Formula; Symmetry; Theory; Absorption cross section per unit volume of a small sphere in water from 400 to 700 nm [μm²/μm³]; Absorption cross section per unit volume of a small sphere in water from 700 to 1350 nm [μm²/μm³]
Sn3P2Se6; P-3; r2SCAN+rVV10; 7.8; 2.8
V4Ge2C; Pbam; r2SCAN; 14; 4.3